crystal; space group; theory; remark; magnetic moment [μB/formula unit]
MgIn2GeN4; Pmn2_1; r2SCAN; -; 0.00
LiY3MgAs4; P2/m; r²SCAN+rVV10; -; 0.00
Fr3CuCl5; I4/mcm; r²SCAN+rVV10; -; 1.00
ScNi3N; Pm-3m; r2SCAN; -; 0.00
millerite (NiS); R3m; rev-vdW-DF2; -; 0.00
Gd2C; R-3m; PBEsol; -; 15.28
NO3Br; P212121; HSE06+D3; -; 0.00
Co2NiPd; I-4; r2SCAN; -; 4.90
Cs2Cr4O9; P4_2/m; PBE+U; another spin order may be lower; 8.00
filled skutterudite CeRu4Sb12; -; HSE06+D3; -; 0.39
Cs4(O2)3; P1; r2SCAN; -; 1.0
PbCd16Zn7Se16S8; Pm; HSEsol; -; 0.00
LiFeBO3; P1; r²SCAN+U; -; 1.33
KCu14Ag3; P-3m1; r2SCAN; -; 0.00
CsKBi4; P6_3mc; r2SCAN; -; 0.00
NaBaI3; Pnma; r2SCAN; -; 0.00
Cs2GeTeS2; C2/m; r²SCAN+rVV10; -; 0.00
BaSrCr4O8; P-31m; r2SCAN; another spin order may be lower; 12.00
Ca2IrSi2; Immm; r2SCAN; -; 0.00
FeIrPt2; I4/mmm; r2SCAN; -; 5.0
TaVO4; Pmn21; HSEsol; another spin order may be lower; 2.00
RaSc8As4Se6; P2/m; r2SCAN; -; 0.00
GdMgAu2; Fm-3m; r2SCAN; -; 0.00
K5H2; R-3m; r²SCAN+rVV10; -; 0.00
NaB3C; Pnma; r2SCAN; -; 0.00
SrNi2O4; P2_1/m; r²SCAN+U; -; 0.00
KPt2S3; R-3m; HSEsol; -; 0.00
Co2Au5Si; Pbam; PBEsol; another spin order may be lower; 1.86
PbIF; P4/nmm; optB86b-vdW; -; 0.00
HoRhSi; I4_1md; r2SCAN; 4f moments left out; 0.00
BeIrSbSe2; Pca2_1; r²SCAN+rVV10; -; 0.00
CaAuAs; P63/mmc; r²SCAN+rVV10; -; 0.00